ZnCo<sub>2</sub>SbO<sub>6</sub> (P1)
functional: r2SCAN+U
calculated least direct gap: 0.86 eV
calculated band gap with spin-orbit coupling: 0.77 eV

YMgNiCu (F-43m)
functional: r2SCAN
interband ε2 (3 eV): 5.2
interband ε2 (5 eV): 7.8

berlinite (aluminium phosphate) (P3<sub>1</sub>21), O<sub>i</sub>
functional: DD-RSH-CAM
transition level above valence band (+1/0): 3.53 eV
transition level below conduction band (+1/0): 7.39 eV
transition level above valence band (0/-1): 6.30 eV
transition level below conduction band (0/-1): 4.63 eV
transition level above valence band (-1/-2): 6.50 eV
transition level below conduction band (-1/-2): 4.43 eV

Al5P2As3 (I-4m2)
functional: GFN1-xTB (tight binding)
remark: without LO-TO splitting
top optical phonon: 410 cm-1